Computed values

crystal  space group  case  theory  result
CeZnIn  #194  (10-10) surface plane, ZnIn-terminated, with 2 Ce beneath  r2SCAN meta-GGA  moment within spheres of topmost atoms (Ce) 1.23 μB
Mg5CrRh6  #71  (0 0 1) surface plane, Mg2Rh2-terminated, with MgCrRh2 beneath  r2SCAN meta-GGA  moment within spheres of topmost atoms (Cr) 2.45 μB
NiTi2O5  #63  (1 0 0) surface plane, NiTi2O5-terminated, with NiTi2O5 beneath  r²SCAN+U  moment within spheres of topmost atoms (Ni) 1.65 μB
Sr5V3O13  P63/m  (10-11) surface, ending in half a plane of O over half a plane of Sr, O, half a plane of O and SrVO  r2SCAN meta-GGA  moment within spheres of topmost atoms (O) 0.00 μB